crystal  method  remark  result
film of Os on amorphous SiO2  r2SCAN  a learned potential made the glass  effective metal work function 4.633 eV; vacuum work function of the separated metal slab 4.876 eV; rigid work of separation 0.845 J m-2
AuZr on amorphous SiO2  r2SCAN  a learned potential made the glass  effective metal work function 3.88 eV; vacuum work function of the separated metal slab 3.80 eV; rigid work of separation 1.68 J m-2
film of BeV on amorphous SiO2  r2SCAN  a learned potential made the glass  effective metal work function 3.90 eV; vacuum work function of the separated metal slab 3.99 eV; rigid work of separation 1.90 J m-2
film of crystalline Mo3TaN4 on amorphous ZrO2  r2SCAN  a learned potential made the glass; this method failed its lab check  effective metal work function 3.912 eV
largely disordered Sr3Cd on amorphous Al2O3  r2SCAN  a learned potential made the glass; this method failed its lab check  effective metal work function 3.005 eV
film of PtTi on amorphous SiO2  r2SCAN  a learned potential made the glass  effective metal work function 4.01 eV; vacuum work function of the separated metal slab 3.70 eV; rigid work of separation 2.06 J m-2
film of PtSr on amorphous ZrO2  r2SCAN  a learned potential made the glass; this method failed a lab check: effective work function on HfO₂  effective metal work function 3.58 eV
film of crystalline HfMoN2 on amorphous Al2O3  r2SCAN  a learned potential made the glass; this method failed its lab check  effective metal work function 3.382 eV
film of largely disordered Hf3Os on amorphous HfO2, with 2 interfacial O atoms per nm²  r2SCAN  a learned potential made the glass; this method failed its lab check  effective metal work function 3.550 eV
film of IrNb on amorphous ZrO2  r2SCAN  a learned potential made the glass; this method failed a lab check: effective work function on HfO₂  effective metal work function 4.21 eV
film of Mg3Al on amorphous Al2O3  r2SCAN  a learned potential made the glass; this method failed a lab check: effective work function on HfO₂  effective metal work function 3.354 eV
film of largely disordered Ba3Mo on amorphous Al2O3, with 7 interfacial O atoms per nm²  r2SCAN  a learned potential made the glass; this method failed its lab check  effective metal work function 2.960 eV